Computed values

NiAl4 (No. 87)
functional: HSE06
volume of the conventional unit cell: 144.5 Å³
number of atoms in the cell: 10

Cs2RbAlCl6 (No. 225)
functional: r²SCAN+rVV10
cell volume V: 1236 Å³
number of formula units Z: 4

La4Ta2O11 (No. 2)
functional: PBEsol
unit cell volume (Z = 2): 483.9 Å³

Ni3Co6S8 (No. 160)
functional: r²SCAN+rVV10
unit cell volume (hexagonal axes): 704.8 Å³
number of formula units Z: 3
volume per atom: 13.82 Å³

Tl2SBr6 (No. 225)
functional: r2SCAN
unit cell volume: 1094 Å³
number of atoms in the cell: 36

ScTi2N3 (P-3m1)
functional: r2SCAN
cell volume (6 atoms): 60.12 Å³

Sn4SbTe2 (No. 166)
functional: r²SCAN+rVV10
volume of the unit cell (hexagonal axes): 626.6 Å³
number of atoms in the cell: 21

ThSnI6 (No. 163)
functional: r²SCAN+rVV10
unit cell volume (Z = 2): 694.9 Å³

C40 tantalum disilicide (No. 180)
functional: r²SCAN+rVV10
cell volume V (9 atoms): 129.3 Å³
volume per atom: 14.37 Å³

BaPd2As2 (No. 139)
functional: r2SCAN
unit-cell volume (Z = 4): 444.8 Å³

Cs2SnBr2I4 (I4/mmm)
functional: PBE
unit cell volume (Z = 2): 825.8 Å³

cesium hexafluoronickelate(IV) (No. 225)
functional: LDA
volume of the conventional unit cell: 627.8 Å³
number of formula units Z: 4

TaZrN2 (P-6)
functional: PBEsol
unit cell volume: 143.2 Å³
number of formula units Z: 3

CrFeSe2 (No. 115)
functional: r²SCAN+rVV10
remark: not the ground state; doubtful
volume of the unit cell: 76.61 Å³
number of formula units Z: 1

rock-salt KBr (Fm-3m)
functional: PBEsol
volume of the unit cell (Z = 4): 281.7 Å³

ScZrIr2 (No. 123)
functional: r2SCAN
cell volume V: 68.84 Å³
number of formula units Z: 1
volume per atom: 17.21 Å³